{"formula": "Al2In3PAs4", "sg": "No. 8", "xc": "DFT-PBE", "volume [Å³/atom]": 26.2}